Computed values

At the r2SCAN+SOC level, n-type carriers in Sn2Ru3Nb2 [R3m, rhombohedral] (remark: The undoped crystal's own electrons and holes change the coefficient by 10 μV/K or more up to 10¹⁸ per cm³ at 300 K, up to 10¹⁹ at 600 K and up to 10²⁰ at 900 K, and the second set's often at heavier doping and lower temperature too. Those values hang on the gap, and on giving electrons and holes the same relaxation time. HSE06 gives these bands a gap of 0.69 eV) shows a S at carrier concentration 1e+18 cm⁻³ and T = 300 K of -430 uV/K, a S at carrier concentration 1e+19 cm⁻³ and T = 300 K of -248 uV/K, a S at carrier concentration 1e+20 cm⁻³ and T = 300 K of -91 uV/K and a S at carrier concentration 1e+21 cm⁻³ and T = 300 K of -19 uV/K. At the r2SCAN+SOC level, n-type carriers in D023 Al3Hf (remark: The undoped crystal's own electrons and holes change the coefficient by 10 μV/K or more up to 10²¹ per cm³ at 300 K, up to 10²¹ at 600 K and up to 10²¹ at 900 K, and the second set's often at heavier doping and lower temperature too. Those values, of which some even have their sign reversed, hang on the overlap, and on giving electrons and holes the same relaxation time) shows a S at carrier concentration 1e+18 cm⁻³ and T = 300 K of 1 uV/K, a S at carrier concentration 1e+19 cm⁻³ and T = 300 K of 1 uV/K and a S at carrier concentration 1e+20 cm⁻³ and T = 300 K of 1 uV/K. According to HSE06+SOC, n-type carriers in Ba3InB3O9 [R-3, rhombohedral] has a S at carrier concentration 1e+18 cm⁻³ and T = 300 K of -432 uV/K, a S at carrier concentration 1e+19 cm⁻³ and T = 300 K of -239 uV/K, a S at carrier concentration 1e+20 cm⁻³ and T = 300 K of -84 uV/K and a S at carrier concentration 1e+21 cm⁻³ and T = 300 K of -14 uV/K. According to HSE06+SOC, positive charge carriers (holes) in BaGeOF4 [Pbcm, orthorhombic] has a S at carrier concentration 1e+18 cm⁻³ and T = 300 K of 711 uV/K, a S at carrier concentration 1e+19 cm⁻³ and T = 300 K of 512 uV/K, a S at carrier concentration 1e+20 cm⁻³ and T = 300 K of 314 uV/K and a S at carrier concentration 1e+21 cm⁻³ and T = 300 K of 109 uV/K. According to r2SCAN+SOC, positive charge carriers (holes) in CdSiAsP [Cc, monoclinic] has a S at carrier concentration 1e+18 cm⁻³ and T = 300 K of 376 uV/K, a S at carrier concentration 1e+19 cm⁻³ and T = 300 K of 201 uV/K, a S at carrier concentration 1e+20 cm⁻³ and T = 300 K of 108 uV/K and a S at carrier concentration 1e+21 cm⁻³ and T = 300 K of 76 uV/K. According to HSE06+SOC, positive charge carriers (holes) in wurtzite AlN [P63mc, hexagonal] has a S at carrier concentration 1e+18 cm⁻³ and T = 300 K of 545 uV/K, a S at carrier concentration 1e+19 cm⁻³ and T = 300 K of 348 uV/K, a S at carrier concentration 1e+20 cm⁻³ and T = 300 K of 164 uV/K and a S at carrier concentration 1e+21 cm⁻³ and T = 300 K of 52 uV/K. According to r2SCAN+SOC, positive charge carriers (holes) in In2Se5 [Cc, monoclinic] has a S at carrier concentration 1e+18 cm⁻³ and T = 300 K of 593 uV/K, a S at carrier concentration 1e+19 cm⁻³ and T = 300 K of 395 uV/K, a S at carrier concentration 1e+20 cm⁻³ and T = 300 K of 204 uV/K and a S at carrier concentration 1e+21 cm⁻³ and T = 300 K of 64 uV/K. At the r2SCAN+SOC level, positive charge carriers (holes) in alpha-AgSbS2 [C2/c, monoclinic] shows a S at carrier concentration 1e+18 cm⁻³ and T = 300 K of 644 uV/K, a S at carrier concentration 1e+19 cm⁻³ and T = 300 K of 446 uV/K, a S at carrier concentration 1e+20 cm⁻³ and T = 300 K of 258 uV/K and a S at carrier concentration 1e+21 cm⁻³ and T = 300 K of 103 uV/K. According to r2SCAN+SOC, positive charge carriers (holes) in stannite SnMgCu2S4 (remark: The undoped crystal's own electrons and holes change the coefficient by 10 μV/K or more up to 10¹⁸ per cm³ at 600 K and up to 10¹⁹ at 900 K, and the second set's often at heavier doping and lower temperature too. Those values, of which some even have their sign reversed, hang on the gap, and on giving electrons and holes the same relaxation time. r2SCAN usually makes a gap too narrow. HSE06 gives these bands a gap of 1.47 eV) has a S at carrier concentration 1e+18 cm⁻³ and T = 300 K of 584 uV/K, a S at carrier concentration 1e+19 cm⁻³ and T = 300 K of 389 uV/K, a S at carrier concentration 1e+20 cm⁻³ and T = 300 K of 214 uV/K and a S at carrier concentration 1e+21 cm⁻³ and T = 300 K of 84 uV/K. At the r2SCAN+SOC level, n-type carriers in AlBeB [F-43m, cubic] (remark: The undoped crystal's own electrons and holes change the coefficient by 10 μV/K or more up to 10¹⁹ per cm³ at 300 K, up to 10²⁰ at 600 K and up to 10²⁰ at 900 K, and the second set's often at heavier doping and lower temperature too. Those values, of which some even have their sign reversed, hang on the gap, and on giving electrons and holes the same relaxation time. r2SCAN can close a real gap. HSE06 gives these bands a gap of 0.24 eV) shows a S at carrier concentration 1e+18 cm⁻³ and T = 300 K of 20 uV/K, a S at carrier concentration 1e+19 cm⁻³ and T = 300 K of -19 uV/K, a S at carrier concentration 1e+20 cm⁻³ and T = 300 K of -82 uV/K and a S at carrier concentration 1e+21 cm⁻³ and T = 300 K of -24 uV/K. At the HSE06+SOC level, positive charge carriers (holes) in W3Sc2Ba6O18 [R-3m, rhombohedral] shows a S at carrier concentration 1e+18 cm⁻³ and T = 300 K of 772 uV/K, a S at carrier concentration 1e+19 cm⁻³ and T = 300 K of 574 uV/K, a S at carrier concentration 1e+20 cm⁻³ and T = 300 K of 377 uV/K and a S at carrier concentration 1e+21 cm⁻³ and T = 300 K of 188 uV/K. At the HSE06+SOC level, positive charge carriers (holes) in Ga4Sb3As [I-42m, tetragonal] shows a S at carrier concentration 1e+18 cm⁻³ and T = 300 K of 397 uV/K, a S at carrier concentration 1e+19 cm⁻³ and T = 300 K of 208 uV/K and a S at carrier concentration 1e+20 cm⁻³ and T = 300 K of 73 uV/K. At the r2SCAN+SOC level, positive charge carriers (holes) in tetragonal rutile SnO2 shows a S at carrier concentration 1e+18 cm⁻³ and T = 300 K of 546 uV/K, a S at carrier concentration 1e+19 cm⁻³ and T = 300 K of 349 uV/K, a S at carrier concentration 1e+20 cm⁻³ and T = 300 K of 166 uV/K and a S at carrier concentration 1e+21 cm⁻³ and T = 300 K of 51 uV/K. At the HSE06+SOC level, holes in MgHgSe2 [P3m1] shows a S at carrier concentration 1e+18 cm⁻³ and T = 300 K of 433 uV/K, a S at carrier concentration 1e+19 cm⁻³ and T = 300 K of 246 uV/K, a S at carrier concentration 1e+20 cm⁻³ and T = 300 K of 118 uV/K and a S at carrier concentration 1e+21 cm⁻³ and T = 300 K of 42 uV/K. At the HSE06+SOC level, n-type carriers in Ca2BN2Cl [Pnma, orthorhombic] shows a S at carrier concentration 1e+18 cm⁻³ and T = 300 K of -386 uV/K, a S at carrier concentration 1e+19 cm⁻³ and T = 300 K of -197 uV/K and a S at carrier concentration 1e+20 cm⁻³ and T = 300 K of -61 uV/K. At the HSE06+SOC level, holes in Ca2Pt3O8 [R-3m] shows a S at carrier concentration 1e+18 cm⁻³ and T = 300 K of 646 uV/K, a S at carrier concentration 1e+19 cm⁻³ and T = 300 K of 448 uV/K, a S at carrier concentration 1e+20 cm⁻³ and T = 300 K of 254 uV/K and a S at carrier concentration 1e+21 cm⁻³ and T = 300 K of 91 uV/K. At the r2SCAN+SOC level, electrons in LaCuOTe [P4/nmm] shows a S at carrier concentration 1e+18 cm⁻³ and T = 300 K of -424 uV/K, a S at carrier concentration 1e+19 cm⁻³ and T = 300 K of -232 uV/K, a S at carrier concentration 1e+20 cm⁻³ and T = 300 K of -80 uV/K and a S at carrier concentration 1e+21 cm⁻³ and T = 300 K of -61 uV/K. According to HSE06+SOC, electrons in AgBO2 [Cc] has a S at carrier concentration 1e+18 cm⁻³ and T = 300 K of -474 uV/K, a S at carrier concentration 1e+19 cm⁻³ and T = 300 K of -279 uV/K, a S at carrier concentration 1e+20 cm⁻³ and T = 300 K of -109 uV/K and a S at carrier concentration 1e+21 cm⁻³ and T = 300 K of -26 uV/K. At the r2SCAN+SOC level, positive charge carriers (holes) in Zn3Rb2S4 [Ibam, orthorhombic] shows a S at carrier concentration 1e+18 cm⁻³ and T = 300 K of 706 uV/K, a S at carrier concentration 1e+19 cm⁻³ and T = 300 K of 508 uV/K, a S at carrier concentration 1e+20 cm⁻³ and T = 300 K of 315 uV/K and a S at carrier concentration 1e+21 cm⁻³ and T = 300 K of 137 uV/K. At the r2SCAN+SOC level, electrons in Hf2TeS6 [C2/m] shows a S at carrier concentration 1e+18 cm⁻³ and T = 300 K of -521 uV/K, a S at carrier concentration 1e+19 cm⁻³ and T = 300 K of -323 uV/K, a S at carrier concentration 1e+20 cm⁻³ and T = 300 K of -129 uV/K and a S at carrier concentration 1e+21 cm⁻³ and T = 300 K of -42 uV/K. At the r2SCAN+SOC level, n-type carriers in Y3ONS2 [C2/m, monoclinic] shows a S at carrier concentration 1e+18 cm⁻³ and T = 300 K of -570 uV/K, a S at carrier concentration 1e+19 cm⁻³ and T = 300 K of -373 uV/K, a S at carrier concentration 1e+20 cm⁻³ and T = 300 K of -186 uV/K and a S at carrier concentration 1e+21 cm⁻³ and T = 300 K of -35 uV/K. At the HSE06+SOC level, n-type carriers in In2SrP2 [R-3m, rhombohedral] shows a S at carrier concentration 1e+18 cm⁻³ and T = 300 K of -214 uV/K, a S at carrier concentration 1e+19 cm⁻³ and T = 300 K of -74 uV/K, a S at carrier concentration 1e+20 cm⁻³ and T = 300 K of -110 uV/K and a S at carrier concentration 1e+21 cm⁻³ and T = 300 K of -56 uV/K. According to HSE06+SOC, electrons in beta-Ca2SiO4 [P21/c] has a S at carrier concentration 1e+18 cm⁻³ and T = 300 K of -396 uV/K, a S at carrier concentration 1e+19 cm⁻³ and T = 300 K of -206 uV/K and a S at carrier concentration 1e+20 cm⁻³ and T = 300 K of -65 uV/K. At the r2SCAN+SOC level, n-type carriers in V2Sr3O8 [R-3m, rhombohedral] shows a S at carrier concentration 1e+18 cm⁻³ and T = 300 K of -694 uV/K, a S at carrier concentration 1e+19 cm⁻³ and T = 300 K of -496 uV/K, a S at carrier concentration 1e+20 cm⁻³ and T = 300 K of -300 uV/K and a S at carrier concentration 1e+21 cm⁻³ and T = 300 K of -118 uV/K. At the r2SCAN+SOC level, holes in TiGeO4 [Cmmm] shows a S at carrier concentration 1e+18 cm⁻³ and T = 300 K of 563 uV/K, a S at carrier concentration 1e+19 cm⁻³ and T = 300 K of 366 uV/K, a S at carrier concentration 1e+20 cm⁻³ and T = 300 K of 179 uV/K and a S at carrier concentration 1e+21 cm⁻³ and T = 300 K of 53 uV/K. According to r2SCAN+SOC, positive charge carriers (holes) in MgSr2AsP [Cmc21, orthorhombic] has a S at carrier concentration 1e+18 cm⁻³ and T = 300 K of 474 uV/K, a S at carrier concentration 1e+19 cm⁻³ and T = 300 K of 280 uV/K, a S at carrier concentration 1e+20 cm⁻³ and T = 300 K of 118 uV/K and a S at carrier concentration 1e+21 cm⁻³ and T = 300 K of 41 uV/K. According to r2SCAN+SOC, holes in CaZrO3 [Cmcm] has a S at carrier concentration 1e+18 cm⁻³ and T = 300 K of 697 uV/K, a S at carrier concentration 1e+19 cm⁻³ and T = 300 K of 499 uV/K, a S at carrier concentration 1e+20 cm⁻³ and T = 300 K of 310 uV/K and a S at carrier concentration 1e+21 cm⁻³ and T = 300 K of 160 uV/K. According to r2SCAN+SOC, positive charge carriers (holes) in In4AsP3 [P-43m, cubic] (remark: The undoped crystal's own electrons and holes change the coefficient by 10 μV/K or more up to 10¹⁸ per cm³ at 900 K, and the second set's often at heavier doping and lower temperature too. Those values hang on the gap, and on giving electrons and holes the same relaxation time. r2SCAN usually makes a gap too narrow. HSE06 gives these bands a gap of 1.10 eV) has a S at carrier concentration 1e+18 cm⁻³ and T = 300 K of 482 uV/K, a S at carrier concentration 1e+19 cm⁻³ and T = 300 K of 289 uV/K, a S at carrier concentration 1e+20 cm⁻³ and T = 300 K of 134 uV/K and a S at carrier concentration 1e+21 cm⁻³ and T = 300 K of 45 uV/K. According to r2SCAN+SOC, electrons in K5AuP2 [P63/mmc] (remark: The undoped crystal's own electrons and holes change the coefficient by 10 μV/K or more up to 10¹⁸ per cm³ at 900 K, and the second set's often at heavier doping and lower temperature too. Those values hang on the gap, and on giving electrons and holes the same relaxation time. r2SCAN usually makes a gap too narrow. HSE06 gives these bands a gap of 1.23 eV) has a S at carrier concentration 1e+18 cm⁻³ and T = 300 K of -354 uV/K and a S at carrier concentration 1e+19 cm⁻³ and T = 300 K of -168 uV/K. According to r2SCAN+SOC, positive charge carriers (holes) in UK4O5 [P-1, triclinic] (remark: The holes are so heavy that they may hop rather than move in bands, which the calculation assumes) has a S at carrier concentration 1e+18 cm⁻³ and T = 300 K of 757 uV/K, a S at carrier concentration 1e+19 cm⁻³ and T = 300 K of 558 uV/K, a S at carrier concentration 1e+20 cm⁻³ and T = 300 K of 361 uV/K and a S at carrier concentration 1e+21 cm⁻³ and T = 300 K of 169 uV/K. According to r2SCAN+SOC, holes in Ba3HfSn2O9 [P-3m1] has a S at carrier concentration 1e+18 cm⁻³ and T = 300 K of 738 uV/K, a S at carrier concentration 1e+19 cm⁻³ and T = 300 K of 540 uV/K, a S at carrier concentration 1e+20 cm⁻³ and T = 300 K of 343 uV/K and a S at carrier concentration 1e+21 cm⁻³ and T = 300 K of 156 uV/K. According to r2SCAN+SOC, n-type carriers in PdMgLa2O6 [P21/c, monoclinic] has a S at carrier concentration 1e+18 cm⁻³ and T = 300 K of -661 uV/K, a S at carrier concentration 1e+19 cm⁻³ and T = 300 K of -463 uV/K, a S at carrier concentration 1e+20 cm⁻³ and T = 300 K of -270 uV/K and a S at carrier concentration 1e+21 cm⁻³ and T = 300 K of -105 uV/K.